DFT results

| Crystal | Symmetry | Theory | Spin polarisation near the Fermi level [%] | Largest atomic spin magnetic moment [Bohr magnetons] |
|---|---|---|---|---|
| RuCo2NiIrAl5 | Amm2 | r2SCAN+rVV10 | 37.56 | 0.552 |